Computed values

[r2SCAN+rVV10] amorphous Si59B21Al20 oxynitride with 33% N (remark: a learned potential made the glass): mass density (ρ) = 2.546 g cm⁻³, Young's modulus (Y) = 111 GPa, average cation coordination number = 3.76, average bond length d_avg = 1.652 Å, E_form = -2.21 eV per atom